Calculations on Ni2PtZn2 (C2/m) with r2SCAN yield a unit cell volume of 124.9 Å³ and a number of atoms in the cell of 10.

With LDA, we obtain for YAsV2O8 (I-4m2) a unit cell volume (24 atoms) of 293.7 Å³.

With PBEsol, we obtain for CuMnO2 (P-1) a unit cell volume (4 atoms) of 44.66 Å³.

Calculations on MnAsTe4 (P2/m) with r2SCAN+rVV10 yield a unit cell volume (6 atoms) of 166.1 Å³.

Calculations on vaesite (NiS2) with r2SCAN yield a unit cell volume (Z = 4) of 175.1 Å³ and a volume per atom of 14.60 Å³.

With r2SCAN, we obtain for MnS (R-3m) a unit cell volume (hexagonal axes) of 103.5 Å³ and a number of formula units Z of 3.

Calculations on BaAuInSn2 (Imm2) with r2SCAN yield a unit cell volume (10 atoms) of 283.7 Å³ and a volume per atom of 28.37 Å³.

Calculations on GaAlAs2 (R-3m) with PET-OMAD-S (machine-learned potential) yield a unit cell volume (hexagonal axes) of 221.1 Å³ and a number of atoms in the cell of 12.